Calculated properties

Compound  Theory  Remark  Result  observed
bcc W(110) deposited on Sr2Ta2O7(010)  r2SCAN+rVV10 with HSE06 band edges  this method failed a lab check: a barrier's change between two metals on one substrate  n-type Schottky barrier -0.03 eV; p-type Schottky barrier 4.39 eV  -
RuSb on InP(001)  r2SCAN with HSE06 band edges  this method failed its lab check  n-type Schottky barrier 0.26 eV; p-type Schottky barrier 1.07 eV  -
P-3m1 TiTe2(0001) on P63/m Sr3GaN3(0001)  r2SCAN+rVV10 with HSE06 band edges  this method failed a lab check: a barrier's change between two metals on one substrate  n-type Schottky barrier 0.727 eV; p-type Schottky barrier 0.694 eV  -
TiN(100) deposited on AlP(110)  r2SCAN+rVV10 with HSE06 band edges  this method failed a lab check: a barrier's change between two metals on one substrate  n-type Schottky barrier 0.71 eV; p-type Schottky barrier 1.55 eV  -
Fm-3m NbN(100) on Pmn21 Cu2CdSiS4(010)  r2SCAN+rVV10 with HSE06 band edges  this method failed a lab check: a barrier's change between two metals on one substrate  n-type Schottky barrier 0.396 eV; p-type Schottky barrier 1.96 eV  -
PtSi(011) deposited on GeS(100)  r2SCAN+rVV10 with HSE06 band edges  this method failed a lab check: a barrier's change between two metals on one substrate  n-type Schottky barrier 0.63 eV; p-type Schottky barrier 1.05 eV  -
GdSb(100) deposited on AlSb(100)  r2SCAN+rVV10 with HSE06 band edges  this method failed a lab check: a barrier's change between two metals on one substrate; 4f levels left out  n-type Schottky barrier 1.50 eV; p-type Schottky barrier 0.06 eV  -
Pb(110) deposited on SrN6(011)  r2SCAN+rVV10 with HSE06 band edges  this method failed a lab check: a barrier's change between two metals on one substrate  n-type Schottky barrier 1.43 eV; p-type Schottky barrier 3.48 eV  -
Sn(101) deposited on Y2SiO5(20-1)  r2SCAN+rVV10 with HSE06 band edges  this method failed a lab check: a barrier's change between two metals on one substrate  n-type Schottky barrier 2.17 eV; p-type Schottky barrier 4.39 eV  -
InAlAs2(001) covered by TiAl  r2SCAN with HSE06 band edges  this method failed a lab check: a barrier's change between two contacts on one III–V crystal; this method failed a lab check: a barrier's change between two nitrides or other such compounds on Si or Ge  n-type Schottky barrier 0.473 eV; p-type Schottky barrier 0.887 eV  -
Rh(111) on a ZrO2(100) (polar orthorhombic hafnia type) substrate  r2SCAN+rVV10 with HSE06 band edges  -  n-type Schottky barrier 1.95 eV  -
Au(110) deposited on PdS2(001)  r2SCAN+rVV10 with HSE06 band edges  this method failed a lab check: a barrier's change between two metals on one substrate  n-type Schottky barrier 0.310 eV; p-type Schottky barrier 0.596 eV  -
Ti(10-10)/single-layer phosphorene junction  r2SCAN+rVV10 with HSE06 band edges  the sheet didn't stay whole; this method failed a lab check: a barrier's change between two contacts, against spectra  n-type Schottky barrier 1.058 eV; p-type Schottky barrier 0.459 eV  -
Cr2AlC(0001) deposited on HfGeO4(001), fit 2  r2SCAN+rVV10 with HSE06 band edges  this method failed a lab check: a barrier's change between two metals on one substrate  n-type Schottky barrier 1.92 eV; p-type Schottky barrier 4.32 eV  -
LaS(100) deposited on MgO(100), fit 2  r2SCAN+rVV10 with HSE06 band edges  this method failed a lab check: a barrier's change between two metals on one substrate  n-type Schottky barrier 2.23 eV; p-type Schottky barrier 4.47 eV  -
Ni(001) on a bixbyite-type Y2O3(110) substrate  r2SCAN+rVV10 with HSE06 band edges  -  n-type Schottky barrier 2.26 eV  -
3C-SiC(001) covered by Re  r2SCAN with HSE06 band edges  this method failed its lab check  n-type Schottky barrier 0.65 eV; p-type Schottky barrier 1.57 eV  Re on SiC (6H): Schottky barrier for electrons = 0.8 eV (single crystal, (0001) face, 298 K, n-type, Si-face, XPS)
P6/mmm TaB2(0001) on Pmc21 ScAlN2(010) [wurtzite (10-10)]  r2SCAN+rVV10 with HSE06 band edges  this method failed a lab check: a barrier's change between two metals on one substrate  n-type Schottky barrier 1.53 eV; p-type Schottky barrier 2.67 eV  -
Pt(110) deposited on Gd2O3(110)  r2SCAN+rVV10 with HSE06 band edges  this method failed a lab check: a barrier's change between two metals on one substrate; 4f levels left out  n-type Schottky barrier 2.30 eV; p-type Schottky barrier 3.09 eV  -